First-principles data

Within r2SCAN, dilute Ge-site B (B_Ge) in Cr₅Ge₃ (I4/mcm) (remark: with a chemical potential of -0.03 eV for the replaced atom) is found to have a solution energy relative to the elemental solute of 0.40 eV. Within r2SCAN, the dilute limit of Sr doping in C40 TaSi₂ (remark: it replaces Ta; with a chemical potential of -1.38 eV for the replaced atom) is found to have a solution energy relative to the elemental solute of 3.92 eV.